Simulation summary

Ti2Ni4SnGa in P4/mmm
functional: HSE
cell volume V: 107.3 Å³
number of atoms in the cell: 8

Ga4TeSe3 in P3m1
functional: PET-OMat-S+D3(BJ) (machine-learned potential)
volume of the conventional unit cell: 205.8 Å³
number of formula units Z: 1

ordered Sc₀.₄Ga₀.₄Al₀.₂N in #107
functional: PET-OMat-S (machine-learned potential)
unit-cell volume: 206.6 Å³
number of atoms in the cell: 20

AgCu₈ in #12
functional: PET-OMat-S (machine-learned potential)
cell volume (Z = 2): 224.6 Å³

MnPdTe in F-43m
functional: r²SCAN+rVV10
unit cell volume: 248.6 Å³
number of formula units Z: 4
volume per atom: 20.72 Å³

MnCr₂Co in #156
functional: PET-OMat-S (machine-learned potential)
volume of the conventional unit cell (4 atoms): 44.61 Å³

NaBiS₂ in #166
functional: PET-OMAD-S (machine-learned potential)
unit cell volume (hexagonal axes, 12 atoms): 281.9 Å³
volume per atom: 23.49 Å³

BiCu4O4 in P4/nmm
functional: r²SCAN+rVV10
unit cell volume: 254.2 Å³
number of formula units Z: 2